We ran DFT-PBEsol on the (100) surface plane of monoclinic Si1 Ti8 (C2/m) and found that its surface energy is 2.09 J/m².